Calculated properties

With r2SCAN meta-GGA, we obtain for CdCu2SiSeS3 (space group Cm, #8) (at 600 K) a phonon frequency below which 50% of the heat is carried of 31 cm⁻¹ and a phonon frequency below which 90% of the heat is carried of 58 cm⁻¹. With r2SCAN+rVV10, we obtain for AgCsBr2 (space group Cmcm, #63) a one-dimensional rms displacement of Cs atoms at 298 K of 0.174 Å, a one-dimensional rms displacement of Ag atoms at 298 K of 0.190 Å and a one-dimensional rms displacement of Br atoms at 298 K of 0.165 Å. Calculations on the Zr-H pair (Zr_Ga–H_i) in β-gallium sesquioxide (space group C2/m, #12) with r2SCAN meta-GGA yield an Eb ((Zr_Ga-H_i)•• formed from Zr_Ga• + H_i•, isolated defects minus complex) of -0.43 eV. With r2SCAN meta-GGA, we obtain for the 121Sb Mössbauer spectrum of Sc4Sb3As (space group Cmmm) a site-averaged isomer shift δIS (rel. to InSb) of 1.25 mm/s. Calculations on CrO5P (space group P4/n, #85) with r2SCAN+rVV10 yield a net spin moment of 0.14 μ_B/atom. Calculations on VNp2LiO8 (space group Cmmm, #65) with HSE06 hybrid DFT yield a calculated E_gap of 0.94 eV. Calculations on Ti on Si's site in amorphous Si3N4 (mean over sites) with HSE06 hybrid DFT (remark: this method failed its lab check in oxides; a learned potential made the glass) yield a trap level Et − Ev (0/−1) of 2.88 eV and a trap depth Ec − Et (0/−1) of 1.33 eV. Calculations on VGaNa3O4 (space group P3m1, #156) with r2SCAN meta-GGA yield a transparency bandwidth above the lowest plasmon energy of 1.38 eV, a C* value in CIELAB colour space of 15, a L* of 34, a red–green coordinate a* of 15, a CIE b* of 0.0 and a minimum plasma energy over polarizations of 0.07 eV. Calculations on CrSr2N3 (space group Cmcm, #63) with r2SCAN+SOC yield an orbital contribution to the Cr magnetic moment with spins oriented along the c axis of -0.010 μB and a Cr orbital moment for magnetization along the a axis of -0.004 μB. Calculations on TiGaAsO6 (space group P321, #150) with HSE06 hybrid DFT yield a ΔHf of -2.06 eV per atom. Calculations on NiSbAs (space group P2/m) with HSE06 hybrid DFT yield a calculated E_gap of 0.00 eV. With r2SCAN meta-GGA, we obtain for GaRh2Mg4Si (space group P-6m2, #187) an unscreened free-carrier plasma energy ħω_p of 5.47 eV, a minimum unscreened plasma energy over polarizations of 2.22 eV, a lowest plasmon excitation energy of 14.61 eV, a localized surface plasmon resonance quality factor −ε1/ε2 at 633 nm of 0.03, a solar absorptance αs (opaque) of 42 % and a luminous transmittance of a 10 nm thick film of 31 %. With optB86b-vdW, we obtain for Ir substituting for Co (site 1 of 2) in Co2NiCuAl4 (space group Pmm2) (1 in 8) (remark: doubtful: it includes the strain energy of another functional's geometry) an energy of substitution of -0.68 eV. Calculations on Ca4Sr2TeSe5 (space group C2, #5) (+2.25% shear strain between [100] and [010]) with GW (G0W0 from r2SCAN) yield a calculated E_gap of 3.62 eV. Calculations on TaMgLiO3 (space group Imm2, #44) with r2SCAN+rVV10 yield a minimum plasma energy over polarizations of 0.45 eV, an intermediate-to-maximum principal plasma frequency ratio of 0.30, a flat-surface solar absorptance of 41 %, a luminous transmittance in daylight (10 nm film) of 85 %, a localized surface plasmon resonance quality factor −ε1/ε2 at 633 nm of 3.39 and a spectral reflectance at 633 nm of 63 %. With r2SCAN meta-GGA, we obtain for CuZnCr4Se8 (space group F-43m) a ΔHf of -0.78 eV per atom. Calculations on Ru2Ni2Ac2PbSrO12 (space group P-1, #2) with r2SCAN meta-GGA yield an incompressibility of 161 GPa. With HSE12, we obtain for a (10-11) slab of Ag2CaLi2P2 (space group R-3m, #166) (7.3 Å film) (remark: doubtful: this k-mesh is coarse for a metal) a conduction band minimum below the vacuum level of 2.57 eV. Calculations on glassy Zn-Sn-In-O (cation ratio Zn:Sn:In = 60:30:10) with r2SCAN meta-GGA (remark: a learned potential made the glass) yield a static dielectric constant ε0 of 13.544. Calculations on PdMoZrHf (space group P4mm, #99) with r2SCAN meta-GGA yield an absorption cross section per particle volume (C_abs/V) for a small sphere immersed in water, 400 to 700 nm of 12 μm²/μm³ and an absorption cross section per particle volume (C_abs/V) for a small sphere immersed in water, 700 to 1350 nm of 4.8 μm²/μm³. With r2SCAN meta-GGA, we obtain for AlPt6Nb (space group P4/mmm, #123) a C11 of 357 GPa, a C12 of 209 GPa, a C13 of 205 GPa, a C33 of 354 GPa, a C44 of 124 GPa and a C66 of 127 GPa. Calculations on SnZnLa2 (space group Fm-3m, #225) with r2SCAN meta-GGA yield a lanthanum 5d density of states at the Fermi energy per eV per lanthanum atom of 0.83, a lanthanum 4f density of states at the Fermi energy per eV per lanthanum atom of 0.11, a zinc 3d density of states at the Fermi energy per eV per zinc atom of 0.004, a tin 5s density of states at the Fermi energy per eV per tin atom of 0.055 and a tin 5p density of states at the Fermi energy per eV per tin atom of 0.15. Calculations on RhSc2B6 (space group Pbam, #55) with r2SCAN meta-GGA yield a C11 of 520 GPa, a C12 of 96.6 GPa, a C13 of 90.9 GPa, a C22 of 509 GPa, a C23 of 93.8 GPa and a C33 of 413 GPa. With r2SCAN+rVV10 with HSE06 band edges, we obtain for a Mg substitutional on La (Mg_La) in YLaTe3 (space group Cmcm, #63) a trap level Et − Ev (0/−1) of 0.02 eV and a trap depth Ec − Et (0/−1) of 0.55 eV. With r2SCAN+rVV10, we obtain for Ge2SeS (space group Pmc21, #26) an average second-order on-site IFC of Ge atoms of 96 N/m, an average second-order on-site IFC of Se atoms of 108 N/m and an average second-order on-site IFC of S atoms of 105 N/m. With r2SCAN+U shifted to the HSE06 gap, we obtain for ZnCoCm2O6 (space group R-3, #148) a calculated absorption onset energy minus bandgap of 0.10 eV, a direct absorption edge (α = 10 μm⁻¹) of 2.90 eV, a direct absorption coefficient at 589 nm of 0.00 per μm and an ideal PCE at 0.5 μm absorber thickness (direct transitions only) of 7.6 %. Calculations on Al0.625Ga0.375As0.5Sb0.5/In0.5Al0.5As0.875Sb0.125 on InP(001) with HSE06+SOC yield a conduction band offset (In0.5Al0.5As0.875Sb0.125 relative to Al0.625Ga0.375As0.5Sb0.5) of -0.543 eV, a valence band offset (Al0.625Ga0.375As0.5Sb0.5 relative to In0.5Al0.5As0.875Sb0.125) of 0.191 eV, a calculated Eg(Al0.625Ga0.375As0.5Sb0.5) of 1.558 eV and a calculated Eg(In0.5Al0.5As0.875Sb0.125) of 1.205 eV. With r2SCAN+rVV10, we obtain for C6H8AgN3O2 (space group P21, #4) a C11 of 45.8 GPa, a C12 of 10.2 GPa, a C13 of 35.8 GPa, a C22 of 22.4 GPa, a C23 of 11.8 GPa and a C33 of 95.6 GPa. With SevenNet-l3i5 (machine-learned potential), we obtain for ZrGeO4 (space group Cmmm) a lowest zone-center optical phonon frequency (negative if imaginary) of 139.4 cm⁻¹. Calculations on Ga on the Zn site (Ga_Zn) in zinc gallium oxide (space group Imma, #74) with HSE06 hybrid DFT yield a trap level Et − Ev (+1/0) of 3.34 eV and a trap depth Ec − Et (+1/0) of 0.03 eV. With r2SCAN+rVV10, we obtain for TaFe2Te3 (space group P21/m, #11) a net magnetic moment of the monolayer of 4.77 μB per formula unit, a layer thickness z_max − z_min from atomic coordinates of 3.98 Å, a monolayer strain on release from the crystal of 0.0 %, a centre-to-centre layer separation in the crystal of 7.12 Å and a shortest interlayer contact of 3.88 Å. With HSE06 hybrid DFT, we obtain for CsNaMnBr4 (space group P21/m) a largest magnitude of the magnetisation integrated over one Mn-centred atomic sphere of 4.39 μB.